Co5Ni4Pt4 in I4/m was studied in r2SCAN meta-GGA, where its average Bader volume of Co equals 10.1 Å^3, its average Bader volume of Ni equals 10.6 Å^3 and its average Bader volume of Pt equals 16.8 Å^3.
Within r2SCAN with HSE06 band edges, N on the O site in rhombohedral perovskite LaAlO3 (remark: further charges may be stable) is found to have a ZPL of the conduction-band-to-defect transition (initial charge state 0) of 3.27 eV, a relaxation energy E_rel (electron capture, initial charge 0) of 0.99 eV, a mean energy of the phonons coupled to electron capture by a center of charge 0 of 62 meV, a Huang–Rhys factor S (lower bound, electron capture, q = 0) of 16.0, a classical electron capture barrier ΔE_b (initial charge 0) of 1.31 eV and a luminescence band maximum for radiative capture of an electron by the defect with charge 0 of 2.28 eV.